Computed values

According to r2SCAN+U, Ti₇MnSr₆Ba₂O₂₂ [Cmm2, orthorhombic] has an effective electron mass in the c direction of 0.51 mₑ, an electron effective mass along a of 1.1 mₑ and an electron effective mass me* along the b direction of 1.1 mₑ.
At the DFT-r2SCAN level, a 4H-SiC channel with a Ga₀.₇Ba₀.₃O₁.₃₅ dielectric (remark: a learned potential made the glass) shows a volumetric mass density of the gate dielectric of 4.958 g cm⁻³ and a high-frequency dielectric constant of the insulator of 3.205.